Calculated properties

## Tb2NiMnO6 [P21/c]
r²SCAN+U results
remark: without scattering by spins
κL along a at room temperature (BTE, r2SCAN+U): 7.17 W/m-K
lattice contribution to the thermal conductivity along b at room temperature (Peierls–Boltzmann equation, r2SCAN with a Hubbard U correction): 6.91 W/m-K
κph ∥ c (300 K, BTE, r2SCAN with Hubbard U): 7.55 W/m-K
maximum directional κL at room temperature from the r2SCAN+U phonon Boltzmann transport equation: 8.14 W/m-K
r2SCAN+U BTE mean phonon thermal conductivity at room temperature neglecting phonon-isotope scattering: 7.41 W/m-K